formula	space group	method	result
Al9 Ca1 Fe3	C2/m	r2SCAN	unit-cell volume (Z = 2) 396.2 Å³
W2SeTe3	P3m1	PBE+D3(BJ)	unit-cell volume 138.5 Å³; number of atoms in the cell 6